At the r2SCAN+rVV10 shifted to the HSE06 gap level, Rb₂NiVS₄ (rubidium nickel vanadium sulfide) in Fddd shows a calculated absorption onset energy minus bandgap of 0.14 eV, a lowest photon energy with direct absorption coefficient α_dir ≥ 10 μm⁻¹ of 2.06 eV, an α at 589 nm (direct transitions only) of 18 per μm and a η_max of an ideal 0.5 μm thick solar cell (direct transitions only) of 18.7 %.
According to DFT-r2SCAN, YTiIr intermetallic in P4/nmm has a N_4d(E_F) of Y in states/(eV·Y atom) of 1.45, a N_3d(E_F) of Ti in states/(eV·Ti atom) of 1.42 and a N_5d(E_F) of Ir in states/(eV·Ir atom) of 0.29.
According to DFT-r2SCAN, Sc₅TlGa₂ intermetallic in I4/mcm has a crystal density of 5.41 g/cm3, an E_hull (compound itself excluded from the hull) of -3 meV per atom, a crystal binding energy relative to isolated atoms of 4.03 eV per atom and a total density of states (TDOS) at E_F of 0.53 per eV per atom.
According to DFT-PBEsol, CrB-type NbB in Cmcm (+4.5% biaxial strain in the (010) plane) has a lowest optical phonon frequency at Γ (imaginary shown as negative) of 189.4 cm^-1.
At the DFT-r2SCAN level, Ca2IrO4 in P-62m shows a N_3d(E_F) of Ca in states/(eV·Ca atom) of 0.019, a N_5d(E_F) of Ir in states/(eV·Ir atom) of 0.75 and a N_2p(E_F) of O in states/(eV·O atom) of 0.11.
At the HSEsol level, Tl3NbSe4 in I-43m (remark: without LO-TO splitting) shows an ω_max(Γ) of 324 cm^-1.
According to r2SCAN+rVV10 shifted to the HSE06 gap, NpSeBr in Pmmn has a n (E ∥ a, λ = 589 nm) of 2.56, a real part of the refractive index for E ∥ b at 589 nm of 2.65 and a refractive index n in the crystallographic c direction at λ = 589 nm of 2.27.
According to DFT-r2SCAN, RhPd₅ intermetallic in P3̄m1 has a volume of 15 Å^3/atom.
According to r2SCAN + SOC, BaLaAlS₄ (barium lanthanum aluminum sulfide) in P2₁/m has a spin splitting of the valence band of 0.00 meV, a valence-band spin-splitting constant of 0.00 eV Å, a spin-splitting energy ΔE (CB) of 0.00 meV and a spin-splitting coefficient α for conduction electrons of 0.00 eV Å.
According to DFT-r2SCAN, LaNi₃As₂ (lanthanum nickel arsenide) in C2/m has an ε″ (interband, 0.5 eV) of 67, an ε″ (interband, 0.75 eV) of 43, an ε″ (interband, 1 eV) of 28, an ε″ (interband, 1.25 eV) of 20, an ε″ (interband, 1.5 eV) of 17 and an ε″ (interband, 2 eV) of 15.
At the DFT-r2SCAN level, Ba₂Ru₃O₈ (barium ruthenium oxide) in C2/m shows a F_vib including zero-point energy at 50 K of 61 meV per atom, a F_vib including zero-point energy at 100 K of 59 meV per atom, a F_vib including zero-point energy at 200 K of 48 meV per atom, a F_vib including zero-point energy at 298 K of 29 meV per atom, a F_vib including zero-point energy at 600 K of -64 meV per atom and a F_vib including zero-point energy at 1000 K of -245 meV per atom.
At the DFT-r2SCAN level, Ca₃Ga₅ intermetallic in Cmcm shows a formation energy of -0.6 eV per atom.
At the DFT-HSE06 level, L12 Fe₃Ga shows a density of states within about 0.2 eV of the Fermi energy of 0.444 states/eV per atom, a spin polarisation near the Fermi level of -46.21 % and a highest spin magnetic moment among all atomic sites of 2.916 Bohr magnetons. In the lab, Fe3Ga (Fm-3m) shows an ordered moment of 1.5 μB (for Fe, 298 K, site A).
According to DFT-r2SCAN, a (100)-oriented surface of Fe₈Pt intermetallic in I4/mmm (top layer 3 Fe, then Fe₂Pt) has a Δz of surface Fe (positive away from the slab center) of -0.04 Å.
According to DFT-r2SCAN, a (100)-oriented surface of BeGeP₂ in Pna2₁ has a surface formation energy of 1.0 J m⁻².
According to OFR2, BaScIn₂O₆ (barium scandium indium oxide) in R3̄ has a formation energy of -2.1 eV per atom.